Computed values

Ca6ZrO8 (Fm-3m) by DFT-HSE06 -> calculated direct gap E_g^dir 5.76 eV, calculated fundamental gap including spin–orbit effects 5.74 eV